Calculated properties

Cs4Si2AsP3 (space group Cm, monoclinic) was studied in HSE, where its heat of formation equals -0.55 eV/atom. BaFe2H6 (space group P6/mmm, hexagonal) was studied in r²SCAN, where its heat of formation equals -0.26 eV/atom.